| formula | space group | method | result |
|---|---|---|---|
| CoNbF$_{6}$ | P4$_{2}$/mcm, no. 132 | PBE+U | unit cell volume 200.2 Å³; number of atoms in the cell 16; volume per atom 12.51 Å³ |
| Zr$_{6}$Ge$_{5}$ | Ibam, no. 72 | r2SCAN | unit cell volume 850.5 Å³; number of formula units Z 4 |
| CeRu4Sn6 | I-42m | HSE06 | unit cell volume 455.0 Å³; number of formula units Z 2 |
| VTa | P4/nmm, no. 129 | PBEsol | unit cell volume (4 atoms) 61.50 Å³ |
| La3FeSb | P4mm | PET-OMat-S (machine-learned potential) | unit cell volume (Z = 1) 145.2 Å³ |
| WNbSi$_{2}$P$_{2}$ | P4mm, no. 99 | r2SCAN | unit cell volume 88.33 Å³; number of atoms in the cell 6 |
| ZrNiB$_{4}$ | Cmmm, no. 65 | r2SCAN | unit cell volume 212.6 Å³; number of atoms in the cell 24; volume per atom 8.860 Å³ |
| Ba2Sr2Zn4Si3Ge | I4mm | r2SCAN | unit cell volume (24 atoms) 592.5 Å³; volume per atom 24.69 Å³ |